Simulation summary

crystal, space group, method, result
ordered RhSb0.5As0.5, P21/m, r²SCAN, energy above hull 37 meV/atom; cohesive energy 4.58 eV/atom; states at Fermi level 0.46 per eV per atom; unenhanced Sommerfeld coefficient 2.18 mJ/(mol K²); density 9.73 g/cm³; formation energy with spin-orbit coupling -0.495 eV/atom
Nb4Pd4Pt3, C2/m, r²SCAN, energy above hull 94 meV/atom; cohesive energy 5.89 eV/atom; states at Fermi level 0.55 per eV per atom; unenhanced Sommerfeld coefficient 14.2 mJ/(mol K²); density 13.17 g/cm³; formation energy with spin-orbit coupling -0.506 eV/atom
intermetallic Y3Zr4, P63/m, r²SCAN, energy above hull 95 meV/atom; cohesive energy 4.92 eV/atom; states at Fermi level 1.42 per eV per atom; unenhanced Sommerfeld coefficient 23.38 mJ/(mol K²); density 5.55 g/cm³
Fe6IrGe, P4/mmm, r²SCAN, energy above hull 50 meV/atom; cohesive energy 4.95 eV/atom; states at Fermi level 0.62 per eV per atom; unenhanced Sommerfeld coefficient 11.60 mJ/(mol K²); density 9.91 g/cm³; formation energy with spin-orbit coupling -0.071 eV/atom
Cs3As2 (cesium arsenide), C2/c, r2SCAN+rVV10, energy above hull 2 meV/atom; cohesive energy 2.28 eV/atom; states at Fermi level 0.47 per eV per atom; unenhanced Sommerfeld coefficient 5.55 mJ/(mol K²); density 4.53 g/cm³
intermetallic PtAu2Sn2Bi2, C2/m, r²SCAN, energy above hull 77 meV/atom; cohesive energy 3.51 eV/atom; states at Fermi level 0.35 per eV per atom; unenhanced Sommerfeld coefficient 5.74 mJ/(mol K²); density 12.1 g/cm³; formation energy with spin-orbit coupling -0.114 eV/atom
intermetallic Sc5Ni2RhIn2, P4/mbm, r²SCAN, energy above hull 73 meV/atom; cohesive energy 4.54 eV/atom; states at Fermi level 0.63 per eV per atom; unenhanced Sommerfeld coefficient 14.9 mJ/(mol K²); density 5.90 g/cm³
CaPt8P2 (calcium platinum phosphide), C2/m, r²SCAN, energy above hull 0.0 meV/atom; cohesive energy 5.57 eV/atom; states at Fermi level 0.43 per eV per atom; unenhanced Sommerfeld coefficient 11.2 mJ/(mol K²); density 15.55 g/cm³; formation energy with spin-orbit coupling -0.593 eV/atom